Ba2Au2Al6Si3 (I4mm) was studied in r2SCAN, where its DOS at EF with SOC equals 0.33 per eV per atom.

MgCd4S5 (P3m1) was studied in r2SCAN, where its crystallographic density Dx equals 4.24 g cm⁻³, its energy relative to competing phases equals 8 meV/atom and its E_coh per atom equals 3.05 eV per atom.

Within HISS, a (10-10)-oriented surface of Gd-Pd-Tl compound GdPdTl (#189) (6.7 Å thick film) is found to have a D(E) averaged from about 0.2 eV below to about 0.2 eV above EF of 0.627 states/eV per atom, a spin polarization near the Fermi level of 25.29 % and a maximum atom-resolved spin moment of 7.306 μB.

lanthanum bismuth telluride (La4BiTe3) (#166) was studied in r²SCAN+rVV10, where its ρλ along the worst axis equals 25.5 ×10⁻¹⁶ Ω m².

calcium zinc oxide (Ca2ZnO3) (#36) was studied in r2SCAN, where its Fröhlich coupling constant α for electrons equals 1.73, its electron polaron binding energy equals 118 meV, its effective mass of the electron polaron equals 0.58 m_e, its hole polaron coupling constant (Froehlich alpha) equals 5.42 and its mean LO phonon frequency ωLO equals 67 meV.

lead zirconium oxide (PbZrO4) (#109) was studied in r2SCAN, where its highest polar LO phonon frequency equals 666 cm-1.

Within r2SCAN, La2Zn4GeSi3 (#115) is found to have a distance between the nearest zinc and silicon atoms of 2.41 Å, a distance between the nearest zinc and germanium atoms of 2.53 Å and a distance between the nearest lanthanum and germanium atoms of 3.29 Å.

A (001)-oriented surface of magnesium vanadium oxide (Mg4VO5) (#87) (6.4 Å thick film) was studied in HSE06 (remark: not the ground state), where its maximum atom-resolved spin moment equals 2.413 μB.

A (22-1)-oriented surface of cadmium zinc indium bromide (Cd7ZnIn16Br32) (#12) was studied in r2SCAN, where its surface energy σ equals 0.11 J/m^2.

Within r2SCAN, Y6C2NSe3 (#12) is found to have a plasma frequency of 3.15 eV, a root mean square (RMS) electron velocity on the Fermi surface of 6.34 ×10⁵ m/s, a product of electrical resistivity ρ and carrier mean free path λ of 31.9 ×10⁻¹⁶ Ω m², a min. plasma freq. of 2.75 eV, an ωp,max of 3.37 eV and a ρλ product along the best axis of 28.5 ×10⁻¹⁶ Ω m².

Within r2SCAN, the Ba-Sr-Pt compound Ba3SrPt8 (#160) is found to have a plasma frequency of 3.46 eV, a root mean square (RMS) electron velocity on the Fermi surface of 4.20 ×10⁵ m/s, a product of electrical resistivity ρ and carrier mean free path λ of 18.7 ×10⁻¹⁶ Ω m², a min. plasma freq. of 3.39 eV, an ωp,max of 3.58 eV and a ρλ product along the best axis of 16.9 ×10⁻¹⁶ Ω m².

Within r²SCAN+rVV10, Cd7Si3Se13 (#146) is found to have a theoretical min. direct gap of 1.12 eV.